Computed values

1. tetragonal CSi9 [I-4, tetragonal]: GFN1-xTB (tight binding) cell volume V (20 atoms) 385.5 Å³
2. magnesium oxide (MgO): PBE cell volume (Z = 4) 78.62 Å³
3. WC-type tantalum carbide: MACE-MPA-0 (machine-learned potential) unit cell volume (2 atoms) 23.21 Å³
4. Ga5AlAs6 [C222]: r²SCAN cell volume (Z = 2) 546.5 Å³
5. triclinic CsYIn2Br5Cl [P1, triclinic]: PBEsol cell volume (10 atoms) 387.2 Å³, volume per atom 38.72 Å³
6. cubic Mn6AlGaN2 [Fm-3m, cubic]: HSE06 (remark: doubtful) volume of the conventional unit cell 563.6 Å³, number of formula units Z 4, volume per atom 14.09 Å³
7. AcNbO4 [Pnma]: r2SCAN+rVV10 unit cell volume (24 atoms) 344.2 Å³
8. Pb3ZrSn2O9 [Pmm2]: PET-OMAD-S (machine-learned potential) cell volume 209.2 Å³, number of formula units Z 1